## Rb2NaCrCl6 (space group Fm-3m)
HSE06 results
magnetic moment per atom: 0.0 μB/atom

## NiTi6Ge2 (space group P-62m, hexagonal)
r2SCAN results
magnetic moment per atom: 0.0 μB/atom

## CrKN2 (space group R32, rhombohedral)
r2SCAN results
remark: the magnetic order is undecided
magnetic moment per atom: 0.0 μB/atom

## CdAg2GeO4 (space group I-4, tetragonal)
r2SCAN results
magnetic moment per atom: 0.0 μB/atom

## SnNiLi2O4 (space group P2/m, monoclinic)
r2SCAN+U results
magnetic moment per atom: 0.0 μB/atom

## Cr3Sr2As2O2 (space group I-4m2, tetragonal)
PBEsol results
magnetic moment per atom: 0.4 μB/atom

## V2RuO7 (space group Pnna, orthorhombic)
r2SCAN+rVV10 results
magnetic moment per atom: 0.0 μB/atom

## GaCo5Ti2B2 (space group P4/mbm, tetragonal)
r2SCAN results
magnetic moment per atom: 0.1 μB/atom

## TlUF6 (space group Fm-3m)
r2SCAN+U results
magnetic moment per atom: 0.1 μB/atom

## low-temperature Al11Mn4
PBEsol results
remark: the magnetic order is undecided
magnetic moment per atom: 0.0 μB/atom

## CrTbSi (space group P4/nmm, tetragonal)
PBEsol results
remark: 4f moments left out
magnetic moment per atom: 0.0 μB/atom

## RhEuGe3 (space group I4mm, tetragonal)
r2SCAN results
magnetic moment per atom: 0.0 μB/atom

## Ga4Pt2Ti3 (space group C2/m, monoclinic)
r2SCAN results
magnetic moment per atom: 0.0 μB/atom

## Ga2CoY5 (space group Pbam, orthorhombic)
r2SCAN results
magnetic moment per atom: 0.0 μB/atom

## CdCo3O4 (space group R-3m)
PBEsol results
remark: not the ground state
magnetic moment per atom: 1.1 μB/atom

## GaAlTe2 (space group P63mc)
optB86b-vdW results
magnetic moment per atom: 0.0 μB/atom

## Mn5CaBr12 (space group C2/m, monoclinic)
r2SCAN+U+rVV10 results
magnetic moment per atom: 0.3 μB/atom

## MnS2 (space group P-3m1, trigonal)
HSE06 results
magnetic moment per atom: 1.0 μB/atom

## SnZnSc2 (space group P4/mmm, tetragonal)
r2SCAN results
magnetic moment per atom: 0.0 μB/atom

## Cu3GeCl2F6 (space group C2/m, monoclinic)
r2SCAN results
magnetic moment per atom: 0.1 μB/atom

## CaSb2S4 (space group C2/m, monoclinic)
r2SCAN+rVV10 results
magnetic moment per atom: 0.0 μB/atom

## AlTi2C MAX phase (space group P6_3/mmc, hexagonal)
PBE+D3 results
magnetic moment per atom: 0.0 μB/atom

## In2ZnTeS3 (space group P2/m, monoclinic)
r2SCAN+rVV10 results
magnetic moment per atom: 0.0 μB/atom

## V3Se2Te4 (space group P3m1, trigonal)
r2SCAN+D3(BJ) results
magnetic moment per atom: 0.3 μB/atom